formula, symmetry, functional, result
SrRuTeO6, P312, r2SCAN, mean on site force constant (Sr) 90 N/m; mean on site force constant (Ru) 519 N/m; mean on site force constant (Te) 637 N/m; mean on site force constant (O) 213 N/m
ScPt2In, P4/mmm, r2SCAN, elastic constant C13 116.2 GPa; elastic constant C33 247.6 GPa; elastic constant C44 57.79 GPa; Drude plasma energy (mean over directions) 5.139 eV; Drude plasma energy (in the basal plane) 6.172 eV; Drude plasma energy (along c) 1.747 eV
Ti2TaNbN4, P3m1, r2SCAN, volume 12.6 Å³/atom
Rb2CrI5, Cm, r²SCAN+U+rVV10 shifted to the HSE06 gap, refractive index at 589 nm (at 24° from a) 2.00; refractive index at 589 nm (at 57° from c) 2.21; refractive index at 589 nm (at 37° from b) 2.24